Computed values

Formula & Space group & System & Method & Result \\
\hline
Ba2NbWN5 & Cmc2_1 & temperature: 300 K & DFT (r2SCAN) & median heat-carrier speed in the least thermally conductive direction 1.9 km/s; median relaxation time of heat-carrying phonons along the lowest-κ direction 22 ps \\
MgRuO4 & P2/c & temperature: 300 K & DFT (r2SCAN) & median vg (heat carriers, highest-κ direction) 2.8 km/s; median phonon scattering time for heat-carrying modes in the direction of best heat conduction 5.8 ps \\
KBPO4F & Cc & temperature: 600 K & DFT (r2SCAN) & median heat-carrier speed in the least thermally conductive direction 2.0 km/s; median relaxation time of heat-carrying phonons along the lowest-κ direction 1.7 ps \\
SnSe2 (stannic selenide) & R-3m & temperature: 300 K & r²SCAN+rVV10 & median vg (heat carriers, highest-κ direction) 2.0 km/s; median phonon scattering time for heat-carrying modes in the direction of best heat conduction 9.6 ps \\
K2B12H12 (dipotassium dodecahydrododecaborate) & Fm-3 & temperature: 300 K & DFT (r2SCAN) & median group velocity of heat-carrying phonons 2.3 km/s \\
NbOBr2 (niobium oxydibromide) & C2 & temperature: 600 K & r²SCAN+rVV10 & median vg (heat carriers, highest-κ direction) 5.3 km/s; median phonon scattering time for heat-carrying modes in the direction of best heat conduction 0.86 ps \\
HgGa4P4Se & R3m & temperature: 600 K & DFT (r2SCAN) & median vg (heat carriers, highest-κ direction) 1.8 km/s; median phonon scattering time for heat-carrying modes in the direction of best heat conduction 4.5 ps \\
Sc2SiO5 (scandium monosilicate) & I4_1/amd & temperature: 600 K & DFT (r2SCAN) & median heat-carrier speed in the least thermally conductive direction 3.1 km/s; median relaxation time of heat-carrying phonons along the lowest-κ direction 3.5 ps \\